MnNi4Ir (Cmmm); DFT-r2SCAN; energy above hull (E_hull) 50 meV/atom; crystal binding energy relative to isolated atoms 4.93 eV atom⁻¹; total density of states (TDOS) at EF 0.78 per eV per atom; bare linear specific-heat coefficient γb 11.10 mJ/(mol K²); theoretical density 11.44 g/cm3; formation energy per atom including spin-orbit coupling -0.108 eV atom⁻¹
MnCo3Zn2 (Cmmm, No. 65); DFT-r2SCAN; energy above hull (E_hull) 139 meV/atom; crystal binding energy relative to isolated atoms 3.36 eV atom⁻¹; total density of states (TDOS) at EF 0.67 per eV per atom; bare linear specific-heat coefficient γb 9.54 mJ/(mol K²); theoretical density 8.46 g/cm3
NbV5Sn2 (P-4m2, No. 115); DFT-r2SCAN; energy above hull (E_hull) 37 meV/atom; crystal binding energy relative to isolated atoms 4.66 eV atom⁻¹; total density of states (TDOS) at EF 0.79 per eV per atom; bare linear specific-heat coefficient γb 14.96 mJ/(mol K²); theoretical density 7.50 g/cm3; formation energy per atom including spin-orbit coupling -0.123 eV atom⁻¹
Mg2Sn5 (P4/mbm, No. 127); DFT-r2SCAN; energy above hull (E_hull) 122 meV/atom; crystal binding energy relative to isolated atoms 2.81 eV atom⁻¹; total density of states (TDOS) at EF 0.41 per eV per atom; bare linear specific-heat coefficient γb 6.79 mJ/(mol K²); theoretical density 6.00 g/cm3; formation energy per atom including spin-orbit coupling 0.013 eV atom⁻¹
Sc2MgCu2 (P4/mbm); DFT-r2SCAN; energy above hull (E_hull) 0.0 meV/atom; crystal binding energy relative to isolated atoms 3.74 eV atom⁻¹; total density of states (TDOS) at EF 1.01 per eV per atom; bare linear specific-heat coefficient γb 11.85 mJ/(mol K²); theoretical density 4.40 g/cm3
CaLaBr4 (C2/c); r²SCAN+rVV10; energy above hull (E_hull) 23 meV/atom; crystal binding energy relative to isolated atoms 4.23 eV atom⁻¹; total density of states (TDOS) at EF 0.12 per eV per atom; bare linear specific-heat coefficient γb 1.74 mJ/(mol K²); theoretical density 4.62 g/cm3
Ga3Sn (I4/mmm, No. 139); DFT-r2SCAN; energy above hull (E_hull) 197 meV/atom; crystal binding energy relative to isolated atoms 2.75 eV atom⁻¹; total density of states (TDOS) at EF 0.41 per eV per atom; bare linear specific-heat coefficient γb 3.84 mJ/(mol K²); theoretical density 6.59 g/cm3; formation energy per atom including spin-orbit coupling 0.199 eV atom⁻¹
Sc2Ir3Al9 (Cmcm, No. 63); DFT-r2SCAN; energy above hull (E_hull) 0.0 meV/atom; crystal binding energy relative to isolated atoms 5.31 eV atom⁻¹; total density of states (TDOS) at EF 0.33 per eV per atom; bare linear specific-heat coefficient γb 10.9 mJ/(mol K²); theoretical density 6.80 g/cm3; formation energy per atom including spin-orbit coupling -0.891 eV atom⁻¹
WFe2Zn (Fm-3m); DFT-r2SCAN; energy above hull (E_hull) 134 meV/atom; crystal binding energy relative to isolated atoms 4.57 eV atom⁻¹; total density of states (TDOS) at EF 0.28 per eV per atom; bare linear specific-heat coefficient γb 2.68 mJ/(mol K²); theoretical density 11.57 g/cm3; formation energy per atom including spin-orbit coupling 0.133 eV atom⁻¹
BiSc4Te2Se (P2/m, No. 10); DFT-r2SCAN; energy above hull (E_hull) 74 meV/atom; crystal binding energy relative to isolated atoms 4.47 eV atom⁻¹; total density of states (TDOS) at EF 0.57 per eV per atom; bare linear specific-heat coefficient γb 10.80 mJ/(mol K²); theoretical density 6.09 g/cm3; formation energy per atom including spin-orbit coupling -1.276 eV atom⁻¹
CaMg3Au2 (Pmc21); DFT-r2SCAN; energy above hull (E_hull) 16 meV/atom; crystal binding energy relative to isolated atoms 2.93 eV atom⁻¹; total density of states (TDOS) at EF 0.40 per eV per atom; bare linear specific-heat coefficient γb 5.70 mJ/(mol K²); theoretical density 6.49 g/cm3; formation energy per atom including spin-orbit coupling -0.598 eV atom⁻¹
FrW2O6 (I4_1/amd, No. 141); r²SCAN+U; energy above hull (E_hull) 9 meV/atom; total density of states (TDOS) at EF 0.06 per eV per atom; bare linear specific-heat coefficient γb 1.26 mJ/(mol K²); theoretical density 8.21 g/cm3
Mo5Mn (Cmmm, No. 65); DFT-r2SCAN; energy above hull (E_hull) 67 meV/atom; crystal binding energy relative to isolated atoms 5.16 eV atom⁻¹; total density of states (TDOS) at EF 0.60 per eV per atom; bare linear specific-heat coefficient γb 8.52 mJ/(mol K²); theoretical density 9.70 g/cm3
NaCe2Se4 (I-42d, No. 122); DFT-r2SCAN; energy above hull (E_hull) 46 meV/atom; crystal binding energy relative to isolated atoms 4.64 eV atom⁻¹; total density of states (TDOS) at EF 0.48 per eV per atom; bare linear specific-heat coefficient γb 7.98 mJ/(mol K²); theoretical density 5.88 g/cm3
CaLaAgIn (F-43m, No. 216); DFT-r2SCAN; energy above hull (E_hull) 15 meV/atom; crystal binding energy relative to isolated atoms 3.30 eV atom⁻¹; total density of states (TDOS) at EF 0.68 per eV per atom; bare linear specific-heat coefficient γb 6.44 mJ/(mol K²); theoretical density 5.89 g/cm3
Ag3ScSb3Se8 (R-3m, No. 166); DFT-r2SCAN; energy above hull (E_hull) 20 meV/atom; crystal binding energy relative to isolated atoms 3.20 eV atom⁻¹; total density of states (TDOS) at EF 0.25 per eV per atom; bare linear specific-heat coefficient γb 9.0 mJ/(mol K²); theoretical density 6.20 g/cm3; formation energy per atom including spin-orbit coupling -0.496 eV atom⁻¹
Y5NS4 (I4/mmm); DFT-r2SCAN; energy above hull (E_hull) 68 meV/atom; crystal binding energy relative to isolated atoms 5.86 eV atom⁻¹; total density of states (TDOS) at EF 0.33 per eV per atom; bare linear specific-heat coefficient γb 7.9 mJ/(mol K²); theoretical density 4.88 g/cm3
AmZn3As3 (P6_3/mmc, No. 194); DFT-r2SCAN; energy above hull (E_hull) 12 meV/atom; crystal binding energy relative to isolated atoms 2.77 eV atom⁻¹; total density of states (TDOS) at EF 0.45 per eV per atom; bare linear specific-heat coefficient γb 7.49 mJ/(mol K²); theoretical density 7.27 g/cm3; formation energy per atom including spin-orbit coupling -0.599 eV atom⁻¹
Li3Ca2PtO6 (C2/m, No. 12); DFT-r2SCAN; energy above hull (E_hull) 39 meV/atom; crystal binding energy relative to isolated atoms 4.67 eV atom⁻¹; total density of states (TDOS) at EF 0.21 per eV per atom; bare linear specific-heat coefficient γb 6.0 mJ/(mol K²); theoretical density 4.83 g/cm3; formation energy per atom including spin-orbit coupling -2.052 eV atom⁻¹
YMg5Pd (Cmcm, No. 63); DFT-r2SCAN; energy above hull (E_hull) 0.0 meV/atom; crystal binding energy relative to isolated atoms 2.71 eV atom⁻¹; total density of states (TDOS) at EF 0.38 per eV per atom; bare linear specific-heat coefficient γb 6.23 mJ/(mol K²); theoretical density 3.41 g/cm3
Sc2Rh5InSi2 (P4/mbm, No. 127); DFT-r2SCAN; energy above hull (E_hull) 4 meV/atom; crystal binding energy relative to isolated atoms 5.70 eV atom⁻¹; total density of states (TDOS) at EF 0.36 per eV per atom; bare linear specific-heat coefficient γb 8.4 mJ/(mol K²); theoretical density 8.27 g/cm3
SrPtSn2 (Cmcm, No. 63); DFT-r2SCAN; energy above hull (E_hull) 0.0 meV/atom; crystal binding energy relative to isolated atoms 4.31 eV atom⁻¹; total density of states (TDOS) at EF 0.40 per eV per atom; bare linear specific-heat coefficient γb 3.76 mJ/(mol K²); theoretical density 8.21 g/cm3; formation energy per atom including spin-orbit coupling -0.792 eV atom⁻¹
TaNbW6 (P4/mmm, No. 123); DFT-r2SCAN; energy above hull (E_hull) 3 meV/atom; crystal binding energy relative to isolated atoms 7.85 eV atom⁻¹; total density of states (TDOS) at EF 0.39 per eV per atom; bare linear specific-heat coefficient γb 7.28 mJ/(mol K²); theoretical density 17.52 g/cm3; formation energy per atom including spin-orbit coupling -0.071 eV atom⁻¹
PdAu8Al6 (R-3, No. 148); DFT-r2SCAN; energy above hull (E_hull) 49 meV/atom; crystal binding energy relative to isolated atoms 3.92 eV atom⁻¹; total density of states (TDOS) at EF 0.30 per eV per atom; bare linear specific-heat coefficient γb 10.6 mJ/(mol K²); theoretical density 11.89 g/cm3; formation energy per atom including spin-orbit coupling -0.404 eV atom⁻¹
FeNiSi4 (R-3m, No. 166); DFT-r2SCAN; energy above hull (E_hull) 33 meV/atom; crystal binding energy relative to isolated atoms 4.95 eV atom⁻¹; total density of states (TDOS) at EF 0.40 per eV per atom; bare linear specific-heat coefficient γb 5.70 mJ/(mol K²); theoretical density 4.93 g/cm3
Sr2LaGa4 (Immm, No. 71); DFT-r2SCAN; energy above hull (E_hull) 15 meV/atom; crystal binding energy relative to isolated atoms 3.32 eV atom⁻¹; total density of states (TDOS) at EF 0.55 per eV per atom; bare linear specific-heat coefficient γb 9.03 mJ/(mol K²); theoretical density 5.04 g/cm3
Zr9Mo4Si (P63/mmc); DFT-r2SCAN; energy above hull (E_hull) 44 meV/atom; crystal binding energy relative to isolated atoms 5.79 eV atom⁻¹; total density of states (TDOS) at EF 0.75 per eV per atom; bare linear specific-heat coefficient γb 24.8 mJ/(mol K²); theoretical density 7.08 g/cm3
TiTaNiPt (P4mm); DFT-r2SCAN; energy above hull (E_hull) 102 meV/atom; crystal binding energy relative to isolated atoms 6.29 eV atom⁻¹; total density of states (TDOS) at EF 0.53 per eV per atom; bare linear specific-heat coefficient γb 5.00 mJ/(mol K²); theoretical density 13.38 g/cm3; formation energy per atom including spin-orbit coupling -0.542 eV atom⁻¹
Ba2Ag3AuSb4 (P-4m2, No. 115); r²SCAN+rVV10; energy above hull (E_hull) 24 meV/atom; crystal binding energy relative to isolated atoms 3.48 eV atom⁻¹; total density of states (TDOS) at EF 0.34 per eV per atom; bare linear specific-heat coefficient γb 7.9 mJ/(mol K²); theoretical density 7.98 g/cm3; formation energy per atom including spin-orbit coupling -0.587 eV atom⁻¹
Y5PSe4 (I4/mmm, No. 139); DFT-r2SCAN; energy above hull (E_hull) 26 meV/atom; crystal binding energy relative to isolated atoms 5.43 eV atom⁻¹; total density of states (TDOS) at EF 0.41 per eV per atom; bare linear specific-heat coefficient γb 9.7 mJ/(mol K²); theoretical density 5.54 g/cm3
Mg5NiZn4 (P4/mmm, No. 123); DFT-r2SCAN; energy above hull (E_hull) 95 meV/atom; crystal binding energy relative to isolated atoms 1.99 eV atom⁻¹; total density of states (TDOS) at EF 0.31 per eV per atom; bare linear specific-heat coefficient γb 7.4 mJ/(mol K²); theoretical density 4.44 g/cm3
Y6AuBr10 (P-1, No. 2); r²SCAN+rVV10; energy above hull (E_hull) 28 meV/atom; crystal binding energy relative to isolated atoms 4.42 eV atom⁻¹; total density of states (TDOS) at EF 0.32 per eV per atom; bare linear specific-heat coefficient γb 12.9 mJ/(mol K²); theoretical density 4.90 g/cm3; formation energy per atom including spin-orbit coupling -1.801 eV atom⁻¹